Simulation summary

## K2MgF4 in I4/mmm
r2SCAN results
static dielectric constant κ: 5.9

## RuRh2Ga3 in P-3m1, (10-10) surface, 11.0 Å film
r2SCAN results
vacuum work function: 4.52 eV

## monoclinic NbOI2 in C2, no. 5, at 300 K
r²SCAN+rVV10 results
median heat-carrier speed in the least thermally conductive direction: 1.1 km/s
median lifetime of phonons carrying heat along the worst-conducting direction: 65 ps

## tetragonal InCd2LiS4 in I-42m, no. 121
r²SCAN shifted to the HSE06 gap results
ordinary-ray index of refraction at a wavelength of 589 nm: 2.34
refractive index along the c axis at 589 nm: 2.35